Simulation summary

r2SCAN, from the Fermi surface predicts that Ga3 Ir2 (No. 164) has an average plasma frequency of 5.86 eV.
DFT-r2SCAN predicts that Rh1 Ta1 Zn2 (No. 99) has a volume per atom of 14.8 Å³/atom.
r2SCAN+rVV10 gives Cl2 Cu1 F2 Tl2 (No. 64) an effective mass of electrons along the crystallographic a axis of 7.6 m0, an electron effective mass along the b axis of 13 m0 and a m$_e$* along c of 13 m0.
r2SCAN+rVV10 gives ordered Mg$_{0.5}$Cd$_{0.5}$Se (No. 160) an energy separation ΔE to the next valence band of 0.00 eV.
DFT-r2SCAN gives Au2 Pt1 Y1 (No. 63) an yttrium 4d density of states at the Fermi energy per eV per yttrium atom of 0.38, a platinum 5d density of states at the Fermi energy per eV per platinum atom of 0.21 and a gold 5d density of states at the Fermi energy per eV per gold atom of 0.067.
DFT-r2SCAN predicts that In4 Pd4 Sc3 (No. 71) has an E$_{form}$ of -0.69 eV per atom.
r2SCAN+rVV10 gives ordered W$_{0.75}$Mo$_{0.25}$S$_2$ (No. 187) a Bader partial charge averaged over W sites of 1.45 e, a Bader partial charge averaged over Mo sites of 1.31 e and a Bader partial charge averaged over S sites of -0.71 e.
r2SCAN+DMFT at 600 K with a fixed double counting gives Co2 In5 Zr4 (No. 10) a DMFT magnetic-ion character of the band-edge states (lesser of the two edge values, 0 if there is no gap or a broad band defines it) of 0.00 %.
DFT-r2SCAN predicts that eta-Mn3N2 (I4/mmm) has a linear thermal expansion coefficient α$_a$ at 300 K of 13.6 ppm/°C, an α$_b$ (300 K) of 13.6 ppm/°C and a c-axis CTE at 300 K of 2.8 ppm/°C.
DFT-r2SCAN predicts that Fr2EuF4 (I4/mmm) has a daylight transmittance of a 10 nm film of 95 %, a width of the hyperbolic frequency range of 0.00 eV and an interband ε$_2$ averaged over 800–2500 nm of 0.11.
DFT-HSE06 predicts that Li1 O2 Y1 (No. 62) has a theoretical energy band gap of 6.35 eV.
r2SCAN+U gives Co1 Mn7 O48 Se8 Sr8 (No. 149) a bulk modulus of 118 GPa.
DFT (LDA) predicts that the H$_{O}$ defect in spinel Mg$_2$GeO$_4$ (on 1 of 32 sublattice sites) has a net magnetic moment of the simulation cell (spin only) of 0.999 μ_B and a largest local magnetic moment (spin contribution) of 0.291 μ_B.
DFT-r2SCAN gives As3 Sr2 Zn2 (No. 12) a bulk modulus of 55 GPa.
r2SCAN+rVV10 shifted to the HSE06 gap predicts that C15H14N2 (Fdd2) has a long-wavelength refractive index of 1.93, a high-frequency dielectric constant of 3.72, an optical constant n at 589 nm of 2.09, a long-wavelength birefringence of 0.689, a birefringence Δn at 589 nm of 1.002 and an optical absorption edge at 1 μm⁻¹ (direct transitions only) of 3.00 eV.
HSE06 + spin-orbit coupling predicts that hole carriers in Al1 Pd2 Sb1 Zr2 (No. 122) has a Seebeck coefficient at 300 K and a carrier concentration of 1e+18 cm⁻³ of 679 uV/K, a Seebeck coefficient at 300 K and a carrier concentration of 1e+19 cm⁻³ of 481 uV/K, a Seebeck coefficient at 300 K and a carrier concentration of 1e+20 cm⁻³ of 287 uV/K and a Seebeck coefficient at 300 K and a carrier concentration of 1e+21 cm⁻³ of 117 uV/K.
PBEsol+SOC gives SrRuNiO6 (P312) a theoretical energy band gap of 0.00 eV.
DFT-r2SCAN gives a random solid solution of (Lu$_x$Gd$_{1-x}$)$_2$O$_3$ (x = 0.875) (No. 206) a mean Lu–O NN distance of 2.24 Å and a mean Gd–O NN distance of 2.30 Å.
DFT-PBEsol predicts that Na1 Nb1 O6 Sc2 (No. 146) has a mean high-frequency relative permittivity of 4.567, a n$_{avg}$ (long-wavelength limit, mean over directions) of 2.137 and a Δn (n$_e$ − n$_o$) of -0.067.
DFT-r2SCAN predicts that Ba2 Ca5 Sr2 (No. 12) has a Bader partial charge averaged over Ba sites of 0.26 e, a Bader partial charge averaged over Sr sites of 0.63 e and a Bader partial charge averaged over Ca sites of -0.36 e.
DFT-HSE06 predicts that the In$_{Mg}$ (q = 0) defect (next to 2 In and 10 Mg) in In1 Mg7 (No. 12) (simulation box of 32 atoms) has a density of states within about 0.4 eV of the Fermi energy of 0.358 states/eV per atom.
DFT (LDA) predicts that Cu1 Ga2 Hf1 Ni3 Ti1 (No. 156) (m/n superlattice, m = 2, n = 2) has a density of states within about 0.4 eV of the Fermi energy of 0.562 states/eV per atom.
GW (G0W0 from r2SCAN) gives Be1 Sb2 Si1 (No. 122) a theoretical energy band gap of 0.99 eV.
r2SCAN and r2SCAN+rVV10 predicts that AcCl3 (P63/m) has a static dielectric constant of 7.7.
DFT-r2SCAN gives ordered BaHf$_{0.75}$Ti$_{0.25}$O$_3$ (No. 38) a largest squared electromechanical coupling factor for thickness-shear vibration of 2.2 %, a highest e$_{31}$,f under substrate clamping of 0.46 C/m2 and a maximum thin-film energy harvesting figure of merit of 0.75 GPa.
vdW-DF2 predicts that alpha-Ti (P63/mmc) has a shear modulus (isotropic average) of 43.0 GPa, an effective isotropic Young modulus Y of 114 GPa, an isotropic Poisson ratio ν of 0.321, an elastic stiffness coefficient c$_{11}$ of 166 GPa, an elastic stiffness coefficient c$_{12}$ of 76.2 GPa and an elastic stiffness coefficient c$_{13}$ of 74.1 GPa. In the lab, Ti (P63/mmc) shows a shear modulus of 45.6 GPa (α), a Young's modulus of 117 GPa (hcp), a Poisson's ratio of 0.321 (293 K), a C11 of 162.4 GPa (hcp, single crystal, 298 K), a C12 of 92 GPa (α, hexagonal close-packed, single crystal, 298 K, adiabatic) and a C13 of 69 GPa (α, hexagonal close-packed, single crystal, 298 K, adiabatic).
DFT-HSE06 gives F6 Mo1 Na1 Rb1 (No. 163) a theoretical energy band gap of 2.28 eV.
DFT-HSE06 gives cubic perovskite LiBaF$_3$ a theoretical E$_g$ (direct) of 8.75 eV and a theoretical band gap including spin-orbit coupling of 8.69 eV. Experiment gives LiBaF3 (Pm-3m) a band gap of 9.8 eV.
DFT-r2SCAN gives Al1 Ta1 Zn1 (No. 38) a G of 118 GPa and an elastic modulus (E) of 287 GPa.
r2SCAN+rVV10 gives ZrSnSe3S (Pmn21) an electric field gradient V$_{zz}$ at S of 5.42 ×10²¹ V/m², an EFG asymmetry parameter η at the S site of 0.17, a magnitude of e²qQ/h at the S site of 9.09 MHz and a highest pure quadrupole resonance frequency of sulfur of 4.57 MHz.
DFT-HSE06 gives Ni1 S4 Y6 (No. 63) a theoretical energy band gap of 0.00 eV.
r2SCAN+rVV10 with HSE06 band edges gives P on Si's site in AgCuZnSiTe4 (I-4) a zero-phonon line energy E$_{ZPL}$ for capture of an electron by the defect with charge +1 of 0.65 eV, a reorganisation energy λ for electron capture by a centre of charge +1 of 0.15 eV, a mean phonon energy E$_{ph}$ for capture of an electron by the +1 charge state of 17 meV, a lower-bound Huang-Rhys factor for capture of an electron by the defect with charge +1 of 8.6, a classical energy barrier to non-radiative electron capture by the defect in charge state +1 of 0.43 eV and an emission peak energy for radiative electron capture in charge state +1 of 0.50 eV.